With r2SCAN+U, we obtain for Ag2Fe2ZrO5 (space group C2/m) a cell volume V of 2182 Å³, a number of atoms in the cell of 160 and a volume per atom of 13.64 Å³.
With HISS, we obtain for SrYAgSe3 (space group Cmcm) a cell volume V of 617.3 Å³ and a number of atoms in the cell of 24.
Calculations on Ti4PN2S (space group P-6m2) with HSE12s yield a cell volume V of 94.47 Å³ and a number of formula units Z of 1.
Calculations on CdSMoO6 (space group P-421m) with rev-vdW-DF2 yield a cell volume V of 239.0 Å³ and a number of formula units Z of 2.